The (101) surface of Ni1 V1 (P4/mmm) (no spin) was studied in DFT-r2SCAN, where its surface energy γ equals 2.79 J/m².